Q: What does RPA+ on r2SCAN's orbitals give for vacancy-mediated Cd diffusion on the Zn sublattice in wurtzite zinc oxide (q = -2) (remark: this method missed its lab check)?
A: The migration barrier (in all three dimensions) is 1.16 eV.

Task: estimate the r2SCAN result for CrFe2Ir in I4/mmm.
Answer: volume 13.0 Å³/atom

Q: What does r2SCAN give for rhombohedral Al7 Ca1 Cu2 Gd2 in R3̄m?
A: The plasma frequency is 3.56 eV, the rms Fermi velocity is 5.09 ×10⁵ m/s, the resistivity times mean free path is 21.1 ×10⁻¹⁶ Ω m², the lowest plasma frequency is 2.31 eV, the highest plasma frequency is 4.04 eV and the resistivity times mean free path along best axis is 16.5 ×10⁻¹⁶ Ω m².

Q: What does r2SCAN+rVV10 give for BaPdTe in I41md (remark: without LO-TO splitting)?
A: The highest zone-center phonon is 161 cm-1.

Q: What does r2SCAN give for orthorhombic Mo5 Nb1 V6 in Cmmm?
A: The shear modulus is 45.2 GPa, the Young's modulus is 127 GPa, the Poisson ratio is 0.41, the density is 8.39 g/cm³, the hydrostatic bulk modulus is 225 GPa and the universal anisotropy index is 2.6.

Task: estimate the r2SCAN+SOC result for RhPtAgAl in F-43m (at 10 GPa).
Answer: density of states within about 0.2 eV of the Fermi level 0.558 states/eV per atom and mean Fermi velocity 4.360 10⁵ m/s

Q: What does r2SCAN give for rhombohedral K4 O8 Sc1 Tl3 in R3̄m?
A: The electron effective mass is 0.35 m_e.

Q: What does r2SCAN give for orthorhombic Cu1 S4 Sc1 Sn1 in Imma?
A: The bulk modulus is 80 GPa.

Task: estimate the PBEsol result for orthorhombic Ir5 Nb1 in Cmmm.
Answer: volume 14.5 Å³/atom

Q: What does r2SCAN+SOC give for free carriers (electrons) in cubic Ge1 O8 Sr6 in Fm3̄m?
A: The Seebeck coefficient at 600 K (doping 1e+18 per cm³) is -466 μV/K, the Seebeck coefficient at 600 K (doping 1e+19 per cm³) is -272 μV/K and the Seebeck coefficient at 600 K (doping 1e+20 per cm³) is -106 μV/K.

Q: What does r2SCAN give for cubic Fe1 Hf1 Rh1 Zr1 in F4̄3m?
A: The magnetisation is 0.18 T and the spin polarisation at Fermi level is 68 %.

Task: estimate the r2SCAN result for cubic Mg24 Tm5 in I4̄3m.
Answer: reflectance (450 nm) 71 %, reflectance (550 nm) 71 %, reflectance (633 nm) 77 % and reflectance (650 nm) 77 %

Q: What does HSE06 give for the monoclinic As2 O12 S3(001) surface in P2₁/c (outermost layer O, subsurface 2 O, from the bulk band edges)?
A: The surface ionization energy is 9.81 eV.

Task: estimate the r2SCAN result for ScNiGe3 in Cmmm.
Answer: mean interband ε2 from 800 to 2500 nm 27

Q: What does r2SCAN give for orthorhombic Ga1 Rh5 Sn2 in Pbam?
A: The states at the Fermi level is 0.69 per eV per atom.

Task: estimate the r2SCAN result for rhombohedral In3 Li3 O8 Pt1 in R3̄m.
Answer: mean Bader basin volume (Li) 3.3 Å³, mean Bader basin volume (Pt) 12.3 Å³, mean Bader basin volume (In) 11.8 Å³ and mean Bader basin volume (O) 14.1 Å³

Q: What does HSE06 give for orthorhombic Bi1 Sb2 Sc3 in Immm?
A: The theoretical band gap is 0.00 eV.

Task: estimate the r2SCAN result for trigonal H6 Ir1 Li1 Rb2 in P3̄m1.
Answer: nearest neighbours (Ir–H) 1.68 Å, nearest neighbours (Li–H) 2.03 Å and nearest neighbours (Rb–H) 2.98 Å

Q: What does PBEsol give for trigonal C4 Mo1 Ta2 W1 in P3m1?
A: The volume is 10.7 Å³/atom.

Task: estimate the r2SCAN result for orthorhombic Ga1 Si1 V6 in Amm2.
Answer: shear modulus 92.1 GPa, Young's modulus 235 GPa, Poisson ratio 0.27, density 6.33 g/cm³, hydrostatic bulk modulus 173 GPa and universal anisotropy index 0.32

Task: estimate the HSE06 result for monoclinic Au1 O4 V1 in C2/c.
Answer: theoretical least direct gap 3.21 eV, density 4.85 g/cm³ and energy above competing phases 18 meV/atom

Q: What does DD-r2SCANH give for tetragonal ordered Mg₀.₅Hg₀.₅Se in I4̄2d (-2% uniaxial strain along [001])?
A: The theoretical band gap is 1.97 eV.

Task: estimate the BEEF-vdW result for WRu2Si in P4/mmm.
Answer: formation energy -0.35 eV/atom

Q: What does r2SCAN give for tetragonal Au2 Cr1 Pd5 in I4/mmm (remark: metallic, and in good metals electrons carry most of the heat)?
A: The bulk over shear modulus is 3.27, the longitudinal sound speed is 4.27 km/s, the transverse sound speed is 1.99 km/s, the mean sound speed is 2.24 km/s, the Debye temperature is 268 K and the minimum lattice thermal conductivity is 0.74 W/(m K).